Within r²SCAN, amorphous Sn$_{0.54}$Al$_{0.24}$Zn$_{0.22}$O$_{1.66}$ (remark: a learned potential made the glass) is found to have a total dielectric constant (electronic + ionic) of 14.357.

amorphous Hf$_{0.36}$La$_{0.34}$Zr$_{0.3}$O$_{1.83}$ was studied in r²SCAN (remark: a learned potential made the glass), where its total dielectric constant (electronic + ionic) equals 23.152.

amorphous B$_{0.46}$Si$_{0.31}$Zr$_{0.23}$O$_{1.77}$ was studied in r²SCAN (remark: a learned potential made the glass), where its total dielectric constant (electronic + ionic) equals 6.422.

Within r²SCAN, amorphous Al$_{0.83}$Ti$_{0.17}$O$_{x}$ (remark: a learned potential made the glass) is found to have a total dielectric constant (electronic + ionic) of 10.970.